Simulation summary

[DFT (PBEsol)] Fe5NiRe in R3m: unit cell volume (hexagonal axes, 21 atoms) = 238.2 Å³, volume per atom = 11.34 Å³
[PET-MAD-S 1.6 (machine-learned potential)] Al4As4GaSb in I-4m2: volume of the conventional unit cell (20 atoms) = 483.2 Å³
[r²SCAN+rVV10] Br8In3Rb2 in C2/m: volume of the unit cell (26 atoms) = 871.8 Å³
[r²SCAN0] Ca15O16Zn in I41/amd: unit cell volume = 1583 Å³, number of formula units Z = 4
[rSCAN] Hf2NbSb in P4/mmm: unit-cell volume (Z = 1) = 82.31 Å³
[r2SCAN meta-GGA] Al2CoRu in P4/mmm: unit cell volume = 49.64 Å³, number of formula units Z = 1, volume per atom = 12.41 Å³
[r²SCAN+rVV10] Br8Cs3SrTl3 in R-3m: volume of the unit cell (hexagonal axes, 45 atoms) = 1941 Å³, volume per atom = 43.14 Å³
[PET-MAD-S 1.6+D3(BJ) (machine-learned potential)] K2Te (potassium telluride) in Fm-3m: unit-cell volume (Z = 4) = 527.1 Å³
[DFT (PBE)] GaAlP2 in Cm: unit cell volume (24 atoms) = 500.7 Å³, volume per atom = 20.86 Å³
[PET-OMAD-S (machine-learned potential)] half-Heusler GeInLi in F-43m: cell volume = 249.0 Å³, number of formula units Z = 4
[WC] Al2CaLaSi2 in P-3m1: unit cell volume (6 atoms) = 132.5 Å³, volume per atom = 22.08 Å³
[HSE06 hybrid DFT] CHf2N4 in P-3m1: unit cell volume (7 atoms) = 86.13 Å³
[DFT (PBE)] CrFe4Ge2Ta in R-3m: unit cell volume (hexagonal axes) = 295.0 Å³, number of formula units Z = 3
[N12] cesium hexaiodostannate(IV) double perovskite: unit cell volume = 1685 Å³, number of formula units Z = 4, volume per atom = 46.80 Å³
[r2SCAN meta-GGA] MgN3Zr2 in Immm: unit cell volume (Z = 2) = 139.0 Å³
[HSE06 hybrid DFT] AgAl3Pd in P3m1: volume of the unit cell = 83.84 Å³, number of atoms in the cell = 5